Computed values

Rb2KGdCl6 (space group Fm-3m), 155Gd Mössbauer spectrum / r²SCAN+rVV10 / isomer shift against a source in SmPd3 (Gd): 0.49 mm/s / quadrupole coupling (Gd): 0.00 mm/s